First-principles data

| Formula | Symmetry | System | Method | Result | expt. |
|---|---|---|---|---|---|
| vanadium(III) chloride | No. 15 | - | r2SCAN+U+rVV10 | density 2.73 g/cm³; E_hull (compound itself excluded from the hull) 40 meV atom⁻¹ | VCl3 (R-3): density = 2.82 g/cm³ (293 K, pyknometry) |
| HfSeS | No. 156 | - | r2SCAN+D4 | CBM effective mass 0.61 m0 | - |
| cubic BaF2 | Fm-3m | - | DFT (PBE) | CBM effective mass 0.49 m0 | - |
| RbCuPdSe5 | P21/m | - | r2SCAN+rVV10 | magnetization M 0.0 μB per atom | - |
| CuIr2Te4 | No. 10 | - | DFT (r2SCAN) | density 10.08 g/cm³; E_hull (compound itself excluded from the hull) 79 meV atom⁻¹; cohesive energy (E_coh) 4.11 eV/atom; DOS at the Fermi level 0.24 per eV per atom | - |
| GeSiO4(100) slab | No. 65 | 12.3 Å film | HSE06@PBE | computed Eg^dir 4.457 eV | - |
| Zr2SiAsSe2 | No. 115 | - | r2SCAN+rVV10 | computed band gap Eg 0.0 eV | - |
| KCr2OF5 | No. 123 | - | PBE+U | computed band gap Eg 1.6 eV | - |